Computed values

compound	symmetry	system	theory	result
rutile GeO2	P42/mnm	F on O's site next to N on O's site	HSE06	binding energy (positive if they attract) (Fermi level at mid-gap) 0.36 eV; binding energy (positive if they attract) (Fermi level at the conduction band's bottom) 0.72 eV; binding energy (positive if they attract) (between neutral defects) 2.23 eV
wurtzite gallium mononitride	-	complex formed by a Zn dopant on a Ga site and a Mn dopant on a Ga site	r2SCAN	transition level above valence band (+1/0) 0.82 eV; transition level above valence band (0/-1) 1.25 eV; transition level above valence band (-1/-2) 2.09 eV
Ta2NbMoB4	Amm2	-	r2SCAN	states at Fermi level with spin-orbit coupling 0.29 per eV per atom
NaAg(CO3)2	No. 148	-	r²SCAN shifted to the HSE06 gap	refractive index at 589 nm (across c) 2.16; refractive index at 589 nm (along c) 1.14